{"formula": "SrNb4O6", "sg": "P4/mmm", "case": "Al interstitial defect (Al_{i})", "xc": "DFT-r2SCAN", "Eb of one added Al atom [eV]": -2.21, "insertion voltage for a single Al atom [V]": -0.74, "relaxation volume Ω_rel of an interstitial aluminum atom [Å³]": 11.8, "net spin moment change of the simulation cell after inserting one aluminum atom [Bohr magnetons]": 0.00}